DFT results

CrCoIrPdPtZn3 (P4mm, No. 99)
functional: DFT-r2SCAN
volume of the unit cell (Z = 4): 428.5 Å³